Crystal & Space group & Method & Result \\
\hline
tetragonal O6 Pb2 Ti1 Zr1 & I4/m, No. 87 & PET-OMat-S (machine-learned potential) & volume of the conventional unit cell 269.1 Å³; number of atoms in the cell 20 \\
hexagonal Mg2 Pt1 Si1 & P6₃/mmc, No. 194 & r²SCAN & volume of the conventional unit cell (Z = 2) 134.8 Å³ \\
tetragonal Ag3 S4 Ta1 & I-42m, No. 121 & r2SCAN+rVV10 & unit-cell volume 343.5 Å³; number of atoms in the cell 16 \\
SrSb2 & P21/m & r2SCAN-L & cell volume V (6 atoms) 195.2 Å³; volume per atom 32.53 Å³ \\